First-principles data

SnSi5 [I-4m2]; DFT-HSE06; computed lowest direct band-gap energy E_dir: 0.894 eV